First-principles data

With r2SCAN+U+rVV10, we obtain for CrSn2F6 (P-1) a unit cell volume (9 atoms) of 138.2 Å³ and a volume per atom of 15.36 Å³.
Calculations on tetragonal Ca2CoNi3P4 (P-4m2) with PET-OMat-S (machine-learned potential) yield a unit cell volume (10 atoms) of 144.6 Å³.
Calculations on monoclinic LiCdI3 (C2/m) with optB88-vdW yield a unit cell volume (20 atoms) of 753.4 Å³ and a volume per atom of 37.67 Å³.
With r2SCAN+rVV10, we obtain for cubic Ba4Zr3PbO12 (Im-3m) a unit cell volume of 596.9 Å³, a number of formula units Z of 2 and a volume per atom of 14.92 Å³.